First-principles data

Formula & Symmetry & Functional & Result \\
\hline
ScCuBi2 & P4/nmm & r²SCAN & conventional cell volume (Z = 2) 183.5 Å³ \\
La2GaAlO6 & P4/mcc & PBEsol & conventional cell volume 224.4 Å³; number of formula units Z 2 \\
MoPtZn & #99 & HSE06 & conventional cell volume (6 atoms) 88.87 Å³ \\
Au$_{2}$CuAl & #225 & r²SCAN & conventional cell volume (Z = 4) 241.8 Å³ \\
CaInNbO$_{5}$ & #15 & r²SCAN & conventional cell volume 481.9 Å³; number of atoms in the cell 32; volume per atom 15.06 Å³ \\
Nb8Si & Cmcm & r²SCAN & conventional cell volume (Z = 4) 636.5 Å³ \\
MgSnSe$_{2}$ & #123 & revTPSS & conventional cell volume (Z = 1) 96.41 Å³ \\
Pb$_{4}$Sn$_{2}$Ta$_{2}$O$_{13}$ & #44 & MACE-MPA-0 (machine-learned potential) & conventional cell volume (42 atoms) 622.6 Å³; volume per atom 14.82 Å³ \\
HgSe & #79 & r²SCAN & conventional cell volume (Z = 16) 1240 Å³ \\
Hf$_{3}$AsPS$_{3}$ & #174 & revPBE & conventional cell volume (Z = 1) 163.5 Å³ \\
WMnCo2P2 & Pmn21 & PBEsol & conventional cell volume 136.8 Å³; number of atoms in the cell 12 \\
Pb$_{3}$Cd$_{3}$S$_{2}$Te$_{4}$ & #99 & PBEsol & conventional cell volume (Z = 1) 337.6 Å³ \\
trigonal SrGe$_{2}$ & - & vdW-DF3-opt2 & conventional cell volume (3 atoms) 75.57 Å³ \\
TiMoC$_{2}$ & #141 & r²SCAN & conventional cell volume 162.4 Å³; number of atoms in the cell 16 \\
MgIrO4 & P21/c & PBEsol & conventional cell volume 128.9 Å³; number of atoms in the cell 12 \\
tetragonal BaO$_{2}$ & #139 & PBE & conventional cell volume (Z = 2) 101.9 Å³ \\
Ga$_{4}$AlN$_{4}$Sb & #160 & PBEsol & conventional cell volume (hexagonal axes, 30 atoms) 421.5 Å³ \\
YAuCu & #107 & HSE06 & conventional cell volume 117.4 Å³; number of atoms in the cell 6 \\
Ga2Al3As5 & Cm & r²SCAN & conventional cell volume 456.8 Å³; number of atoms in the cell 20 \\
BiSbSe$_{3}$ & #160 & LDA & conventional cell volume (hexagonal axes) 392.2 Å³; number of formula units Z 3; volume per atom 26.14 Å³ \\
HfMnFe4 & F-43m & r²SCAN & conventional cell volume 321.1 Å³; number of atoms in the cell 24 \\
Ti$_{4}$SeTe$_{7}$ & #156 & r²SCAN+rVV10 & conventional cell volume 328.7 Å³; number of formula units Z 1 \\
CdV$_{2}$O$_{6}$ & #60 & r²SCAN & conventional cell volume 398.5 Å³; number of atoms in the cell 36 \\
LaY$_{2}$O$_{4}$I & #123 & r²SCAN+D3(BJ)-ATM & conventional cell volume 151.4 Å³; number of formula units Z 1 \\
ZnCO$_{3}$ & #91 & r²SCAN & conventional cell volume 286.2 Å³; number of atoms in the cell 20 \\
AgCuSi & #216 & LDA & conventional cell volume 183.3 Å³; number of atoms in the cell 12 \\
Al$_{4}$PN$_{2}$As & #38 & PBE & conventional cell volume (16 atoms) 249.1 Å³; volume per atom 15.57 Å³ \\
CuPt-ordered GaAs$_{0.5}$P$_{0.5}$ & - & LDA & conventional cell volume (hexagonal axes, 12 atoms) 251.2 Å³ \\
Mn$_{2}$Al$_{3}$ & #139 & r²SCAN & conventional cell volume 142.0 Å³; number of formula units Z 2 \\
Pr$_{2}$Mn$_{3}$CoGe$_{4}$ & #115 & r²SCAN & conventional cell volume (Z = 1) 185.8 Å³ \\
NiMo$_{2}$O$_{6}$ & #60 & HSE06 & conventional cell volume 389.2 Å³; number of formula units Z 4 \\
HfTaC & P3m1 & PET-MAD-S 1.6 (machine-learned potential) & conventional cell volume (Z = 1) 44.47 Å³; volume per atom 14.82 Å³ \\